First-principles data

When CrAg2NaBr6 in R3, no. 146 is calculated with r2SCAN+U+rVV10, the heat of formation is -0.88 eV per atom.
We ran r2SCAN on CaPd12Bi3 in P4/mmm and found that its elastic tensor component C11 is 184 GPa, its elastic tensor component C12 is 105 GPa, its elastic tensor component C13 is 111 GPa, its elastic tensor component C33 is 173 GPa, its elastic tensor component C44 is 53.5 GPa and its elastic tensor component C66 is 44.5 GPa.